Calculations on VZn$_{3}$ in Cmcm with PBEsol+DMFT yield a linear specific heat coefficient γ of 19.696 mJ/(mol K²).
With DFT (r2SCAN), we obtain for La$_{5}$Pd$_{2}$Ge in I4/mcm a distance to the convex hull of 44 meV/atom, a cohesive energy E$_{c}$ of 4.64 eV atom⁻¹, a Fermi-level density of states of 0.82 per eV per atom, a Sommerfeld parameter γ from the bare DOS at E$_{F}$ of 15.44 mJ/(mol K²) and a crystallographic density D$_{x}$ of 7.20 g/cm^3.